crystal	symmetry	case	method	remark	result	experimental value
Ta₂Pd₃Se₈	Pbam, #55	Hᵢ defect, in the growth that favours it most	r2SCAN with HSE06 band edges	further charges may be stable	E_form (EF at midgap) 1.21 eV	-
LaNbO₃(TeO₃)	P1̄, #2	-	DFT-r2SCAN	-	energy separation between the two highest valence bands 0.06 eV	-
MgAl₂Se₄	I4̄2m, #121	-	TM	-	cell volume per atom 24.6 Å^3/atom	-
Y₃ONS₂	C2/m, #12	-	DFT-r2SCAN	-	shear modulus G 52.1 GPa; modulus of elasticity 131 GPa; Poisson ratio 0.26; ρ 4.41 g/cc; bulk modulus of elasticity 88.0 GPa; universal anisotropy index A^U 0.36	-
Cs₂SCl₆	Fm3̄m, #225	-	vdW-DF-C09	-	reciprocal of the direction-averaged inverse hole effective mass 1.738 m_e	-
Mg₄MnPt₅	P4/mmm, #123	-	DFT-r2SCAN	-	size of the spin moment per manganese atom with spin-orbit interaction included 4.07 μB	-
LiBa₂Si₃	Fddd, #70	p-type carriers	r2SCAN with spin–orbit coupling	The undoped crystal's own electrons and holes change the coefficient by 10 μV/K or more up to 10¹⁹ per cm³ at 300 K, up to 10²⁰ at 600 K and up to 10²¹ at 900 K, and the second set's often at heavier doping and lower temperature too. Those values, of which some even have their sign reversed, hang on the gap, and on giving electrons and holes the same relaxation time. r2SCAN usually makes a gap too narrow. HSE06 gives these bands a gap of 0.34 eV	Seebeck coefficient α for a doping density of 1e+18/cm³ at 900 K -69 μV/K; Seebeck coefficient α for a doping density of 1e+19/cm³ at 900 K -62 μV/K; Seebeck coefficient α for a doping density of 1e+20/cm³ at 900 K 15 μV/K; Seebeck coefficient α for a doping density of 1e+21/cm³ at 900 K 110 μV/K	-
Tl₂CaSnO₆	R3, #146	119Sn Mössbauer spectrum	DFT-r2SCAN	-	isomer shift (IS) at the Sn site relative to CaSnO₃ or SnO₂ 0.19 mm/s; Mössbauer quadrupole splitting of tin -0.09 mm/s; zz component of the Sn electric-field-gradient tensor in its principal axis system 1.09 ×10²¹ V/m²; η of the EFG at Sn 0.00	-
ZnTe	P6₃mc, #186	p-type carriers	r2SCAN with spin–orbit coupling	-	Seebeck coefficient α for a doping density of 1e+18/cm³ at 900 K 599 μV/K; Seebeck coefficient α for a doping density of 1e+19/cm³ at 900 K 401 μV/K; Seebeck coefficient α for a doping density of 1e+20/cm³ at 900 K 212 μV/K; Seebeck coefficient α for a doping density of 1e+21/cm³ at 900 K 74 μV/K	-
K₂MoBr₆	I4/m, #87	-	r2SCAN+U+rVV10	-	mh* (ab plane) 4.0 m_e; effective hole mass along the crystallographic c axis 1.6 m_e	-
AgCu₂GeS₄	I4̄2m, #121	-	DFT-r2SCAN	-	unscreened intraband plasma energy 2.49 eV; unscreened plasma energy (minimum over polarisation directions) 2.33 eV; lowest-energy plasmon 1.32 eV; photon-energy span of the clear window above the plasmon 0.00 eV; percentage of solar radiation absorbed by an opaque slab 72 %; visible transmittance T_vis at a film thickness of 10 nm 80 %	-
BaZnGe	P63/mmc	-	HSE06 with spin–orbit coupling	-	ni at 300 K 3.1e+20 cm⁻³; ni at 600 K 3.4e+20 cm⁻³; ni at 900 K 3.9e+20 cm⁻³	-
pyrite-type RuTe₂	-	-	r2SCAN with HSE06 band edges	-	p-type limit of EF − EV -0.18 eV; depth of the n-type pinning level below EC -1.53 eV	-
NaYW₂O₈	I4̄, #82	-	r2SCAN0	-	calculated direct gap Eg,dir 6.693 eV	-
ZnGa₂SnP₄	I4̄, #82	-	DFT-r2SCAN	-	ρ 4.34 g/cc; energy relative to competing phases 4 meV per atom; E_coh 3.39 eV per atom	-
InN	P4₂/mnm, #136	-	DFT-r2SCAN	-	ρ 6.56 g/cc; E_coh 3.65 eV per atom	InN (P63mc): cohesive energy = 3.86 eV per atom (heats of formation); InN (wurtzite, P63mc): density = 6.88 g/cm³ (300 K)
Rb₄AgAuBi₂	C2/m, #12	-	DFT-HSE06	-	calculated band gap Eg 1.45 eV	-
BaAl₄S₇	Pmn2₁, #31	V_Al defect, site 4b at 0.25 0.18 0.42, in the growth that favours it most	r2SCAN with HSE06 band edges	-	formation energy at the VBM for charge state +3 -0.39 eV; formation energy at the VBM for charge state +2 -0.12 eV; formation energy at the VBM for charge state +1 0.57 eV; formation energy at the VBM for charge state 0 2.22 eV; formation energy at the VBM for charge state -1 3.33 eV; formation energy at the VBM for charge state -2 5.78 eV	-
CaLaMgFeO₆	Pc, #7	-	DFT-HSE06	-	calculated band gap Eg 2.64 eV	-
Ag₃TaS₄	P4̄3m, #215	P_S defect	r2SCAN+rVV10 with HSE06 band edges	-	N_unpaired (q = 0) 1; N_unpaired (q = -1) 0.00	-
wurtz-stannite Cu₂CdSiS₄	-	-	DFT-r2SCAN	signs depend on the cell's orientation	piezoelectric coefficient d15 -6.1 pC/N; piezoelectric coefficient d24 -4.8 pC/N; piezoelectric coefficient d31 -2.0 pC/N; piezoelectric coefficient d32 -2.4 pC/N; piezoelectric coefficient d33 3.9 pC/N	-
BeZnSe₂	P3m1, #156	-3% uniaxial strain along [0001]	DFT-PBEsol	-	lowest ω_opt(Γ) (< 0 if imaginary) 68.64 cm-1; κl,avg (300 K) 23.00 W/(m K); in-plane (⊥ c) lattice thermal conductivity at 300 K 25.38 W/(m K); phonon thermal conductivity along the c-axis at 300 K 18.24 W/(m K); directionally averaged lattice thermal conductivity at 300 K without isotope scattering 25.27 W/(m K)	-
Hf₂N₂S(0001)/Bi₂Se₃(0001)	-	-	r2SCAN+rVV10	-	work of separation 0.31 J/m²; shortest interfacial contact distance 3.11 angstrom; interfacial dipole energy 0.03 eV	-
Sr₃CaCu₄O₈	Pmmm, #47	(001) face, top layer SrO, then CuO and CaO, from the bulk band edges	DFT-HSE06	-	surface electron affinity χ 1.71 eV	-